Within r²SCAN+rVV10, monoclinic U2S3I2 (space group C2/m, no. 12) is found to have an energy above the convex hull of 69 meV per atom, a cohesive energy Ec of 4.91 eV/atom, a theoretical density of 7.37 g/cc and a formation enthalpy with spin-orbit coupling of -1.457 eV/atom.
a RuAl/CdSe(000-1) Schottky junction was studied in r²SCAN with HSE06 band edges (remark: this method failed a lab check: a barrier's change between two contacts on one III–V crystal; this method failed a lab check: a barrier's change between two nitrides or other such compounds on Si or Ge), where its n-type Schottky barrier equals 0.22 eV and its p-type Schottky barrier equals 1.20 eV.
Within DFT (r2SCAN), tetragonal La2SrO4 (space group I-42d, no. 122) is found to have a static k value of 33.7.
monoclinic MoTmO4 (space group C2/c, no. 15) was studied in hybrid DFT (HSE06) (remark: 4f levels left out), where its computed smallest valence-to-conduction band separation at the same k-point equals 1.57 eV.
tetragonal BaSe2 (space group I4/mcm, no. 140) was studied in r²SCAN+rVV10, where its E_f equals -1.63 eV/atom.
K3GdV2O8 (space group P21/m) was studied in DFT (r2SCAN), where its electron effective mass along [010] equals 6.0 m0 and its effective mass mn* for electrons 2° away from the c axis equals 8.9 m0.
CrMoO3 (space group R-3) was studied in r²SCAN+U, where its site magnetic moment (max.) equals 2.42 μ_B, its spontaneous magnetization equals 0.00 T and its energy of the lowest non-ferromagnetic order relative to the ferromagnetic state equals -171 meV per magnetic atom.
hexagonal Al3Ir2NiTi3 (space group P-62m, no. 189) was studied in DFT (r2SCAN), where its spectral reflectance R(λ) at 450 nm equals 55 %, its spectral reflectance R(λ) at 550 nm equals 53 %, its spectral reflectance R(λ) at 633 nm equals 57 % and its spectral reflectance R(λ) at 650 nm equals 59 %.
Within DFT (r2SCAN), Ca2Rh4AgSb3 (space group P-4m2) is found to have a 4d-projected electron count per Rh site in the occupied bands of 8.6, a band center ε_4d − EF of occupied Rh states of -2.46 eV, a 4d-projected electron count per Ag site in the occupied bands of 9.8, a band center ε_4d − EF of occupied Ag states of -4.95 eV, a 5s-projected electron count per Sb site in the occupied bands of 1.6 and a band center ε_5s − EF of occupied Sb states of -10.29 eV.
KSc3Cr2O8(OH)6 (space group R-3m) was studied in DFT (r2SCAN), where its energy above the convex hull equals 0.0 meV per atom, its cohesive energy Ec equals 5.04 eV/atom and its theoretical density equals 2.78 g/cc.
Within DFT (r2SCAN), tetragonal AuCuHf2 (space group P4mm, no. 99) is found to have a mean atoms-in-molecules (AIM) charge on Cu of -0.53 e and a mean atoms-in-molecules (AIM) charge on Au of -1.22 e.
Within r²SCAN+D3(BJ), In3GaSe4 (space group P3m1) (-0.8% uniaxial strain along [11-20]) is found to have a conduction-band effective mass of 0.13 m0.
Ga2Al2P3Sb (space group R3m) (+6.75% shear strain between [0001] and [1-100]) was studied in GFN1-xTB (tight binding), where its softest optical mode frequency at q = 0 (negative if unstable) equals 25.50 cm-1.
Within DFT (r2SCAN), hexagonal MnTi6Ge2 (space group P-62m, no. 189) is found to have a bulk resistivity times mean free path along the axis where the product is largest of 36.6 ×10⁻¹⁶ Ω m² and a current spin polarization of 10 %.
TiRuNiSi3 (space group R3m) was studied in hybrid DFT (HSE06), where its computed energy band gap equals 0.00 eV.
Within r²SCAN+rVV10, the Ir2Si(100)/SiGe(110) interface (remark: this method failed a lab check: work of separation) is found to have a W_sep of 4.34 J m-2.
cubic ScLiC (space group F-43m, no. 216) (uniaxial strain ε = -1% along [111]) was studied in PBEsol on HSE06 bands+SOC, where its electron mobility (directional average, 300 K) equals 262.4 cm2/V·s, its electron mobility parallel to the applied stress at 300 K equals 255.1 cm2/V·s, its average μe perpendicular to the stress direction at T = 300 K equals 266.1 cm2/V·s, its μp at 300 K (isotropic average) equals 62.26 cm2/V·s, its hole mobility along the stress direction at 300 K equals 97.26 cm2/V·s and its average hole mobility perpendicular to the stress at 300 K equals 44.76 cm2/V·s.
The (100) surface plane of tolovkite (IrSbS) (space group P213, no. 198) (top layer SbS, then Ir) was studied in DFT (r2SCAN), where its energy of filled surface states above the top of the valence band equals 0.48 eV, its unoccupied surface-state position below the conduction band edge equals 0.58 eV and its average surface stress (fxx + fyy)/2 (positive in tension) equals 0.1 N/m.
Within HSE06+D3(BJ), trigonal ZrSn4S9Te (space group P3m1, no. 156) is found to have a K0 of 41 GPa.
rhombohedral MoInF6 (space group R-3, no. 148) was studied in r²SCAN+U, where its theoretical density equals 4.68 g/cc and its formation energy ΔEcp relative to the most competing phases equals 2 meV per atom.
Within r²SCAN+rVV10, the FeRh(110)/PbSe(110) interface (remark: this method failed a lab check: work of separation) is found to have a W_sep of 1.65 J m-2.
orthorhombic NiRbH (space group Cmcm, no. 63) was studied in DFT-LDA, where its magnetic moment equals 0.03 μB/atom.
MnSnGeO6 (space group P42nm) was studied in r²SCAN+U, where its energy above the convex hull equals 42 meV per atom, its theoretical density equals 6.19 g/cc and its formation enthalpy with spin-orbit coupling equals -1.866 eV/atom.
In experiments on TaC (Fm-3m), the formation enthalpy is -144.1 kJ/mol, or -0.7467 eV/atom (298 K). Within RPA@r²SCAN, orthorhombic TaC (space group Cmcm, no. 63) is found to have an E_f of -0.33 eV/atom.